rhombohedral ordered Mg1.5Zn0.5GeO4 (space group R-3m) was studied in SevenNet-l3i5 (machine-learned potential), where its cell volume V (hexagonal axes, 42 atoms) equals 440.9 Å³.
Within hybrid DFT (HSE06), tetragonal SrPbCu4O4 (space group I-4m2) is found to have a cell volume V (Z = 2) of 299.3 Å³.
Within PET-OMat-S (machine-learned potential), tetragonal EuSrO2 (space group P4/mmm) is found to have a cell volume V of 68.22 Å³ and a number of atoms in the cell of 4.
Within DFT (r2SCAN), MgZrCu4 (space group F-43m) is found to have a cell volume V (Z = 4) of 343.7 Å³.
AgHg2GaSe4 (space group I-42m) was studied in DFT (r2SCAN), where its cell volume V (16 atoms) equals 435.5 Å³.
Within MACE-MPA-0 (machine-learned potential), rhombohedral Ta2W2Mo (space group R-3m) is found to have a cell volume V (hexagonal axes) of 251.8 Å³ and a number of atoms in the cell of 15.
WRu4 (space group Cmcm) was studied in DFT (r2SCAN), where its cell volume V equals 279.4 Å³, its number of atoms in the cell equals 20 and its volume per atom equals 13.97 Å³.
Within DFT (r2SCAN), monoclinic LiLa2O2(AsO4) (space group C2) is found to have a cell volume V (Z = 2) of 279.8 Å³ and a volume per atom of 13.99 Å³.
AgCuIn2Te4 (space group I-42m) was studied in B3LYP, where its cell volume V (Z = 2) equals 546.8 Å³ and its volume per atom equals 34.17 Å³.
Within DFT (PBE), Cr3Ir3SiP2 (space group Amm2) is found to have a cell volume V (Z = 2) of 247.7 Å³.
Within DFT (r2SCAN), Rh6CoPt (space group Cmmm) is found to have a cell volume V of 219.3 Å³, a number of formula units Z of 2 and a volume per atom of 13.70 Å³.
monoclinic TiGeO4 (space group C2/m) was studied in SevenNet-0+D3(BJ) (machine-learned potential), where its cell volume V (24 atoms) equals 265.5 Å³.
triclinic CoPt2Pd (space group P-1) was studied in DFT (PBEsol), where its cell volume V (Z = 1) equals 55.99 Å³ and its volume per atom equals 14.00 Å³.
Within DFT (r2SCAN), trigonal Rb2MgMnH6 (space group P-3m1) is found to have a cell volume V of 154.6 Å³ and a number of atoms in the cell of 10.
Cu2CoSnSe4 (space group I-42m) was studied in DFT (PBE), where its cell volume V (16 atoms) equals 368.8 Å³ and its volume per atom equals 23.05 Å³.
Cd2SSe (space group I-42d) was studied in PET-OMat-S (machine-learned potential), where its cell volume V equals 447.4 Å³ and its number of formula units Z equals 4.
Within DFT (PBEsol), tetragonal Na2ScH5 (space group P4/mmm) is found to have a cell volume V (Z = 1) of 125.4 Å³.
marcasite-type ruthenium dinitride was studied in HSEsol, where its cell volume V (6 atoms) equals 51.72 Å³.
Within DFT (r2SCAN), cubic Hf4CoAg (space group F-43m) is found to have a cell volume V (96 atoms) of 1845 Å³ and a volume per atom of 19.22 Å³.
Within TM, tetragonal Hg2SnSiAs4 (space group I-42m) is found to have a cell volume V of 413.9 Å³ and a number of formula units Z of 2.
orthorhombic strontium sulfate (space group Cmcm) was studied in r²SCAN+rVV10, where its cell volume V (24 atoms) equals 342.5 Å³ and its volume per atom equals 14.27 Å³.
trigonal ordered AlSe0.5S0.5 (space group P3m1) was studied in PBE+D3(BJ), where its cell volume V equals 183.1 Å³, its number of atoms in the cell equals 8 and its volume per atom equals 22.89 Å³.
Within DFT (r2SCAN), tetragonal BaY2Mg2C3 (space group I4/mmm) is found to have a cell volume V of 325.0 Å³ and a number of formula units Z of 2.
HfV2C3 (space group P-3m1) was studied in SevenNet-l3i5 (machine-learned potential), where its cell volume V equals 60.74 Å³ and its number of formula units Z equals 1.
Within MS2, hcp cobalt is found to have a cell volume V of 20.80 Å³, a number of atoms in the cell of 2 and a volume per atom of 10.40 Å³.
orthorhombic ordered CdSe0.2Te0.8 (space group Imm2) was studied in DFT (PBEsol), where its cell volume V (20 atoms) equals 657.3 Å³.
Within DFT (PBEsol), monoclinic RuGe2 (space group C2/m) is found to have a cell volume V (12 atoms) of 183.8 Å³.
Within r²SCAN+rVV10, RbNp2SbS8 (space group Cm) is found to have a cell volume V of 611.0 Å³ and a number of formula units Z of 2.
Within DFT (r2SCAN), wurtzite-derived BeCN2 is found to have a cell volume V (Z = 4) of 98.24 Å³.
Within DFT (r2SCAN), CeOs2B2 (space group Fddd) is found to have a cell volume V (40 atoms) of 596.8 Å³.
orthorhombic AgAsS (space group Pnma) was studied in DFT (r2SCAN), where its cell volume V equals 281.1 Å³ and its number of formula units Z equals 4.
rhombohedral Nd2Fe4Rh13 (space group R3m) was studied in DFT (r2SCAN), where its cell volume V (hexagonal axes) equals 882.9 Å³, its number of atoms in the cell equals 57 and its volume per atom equals 15.49 Å³.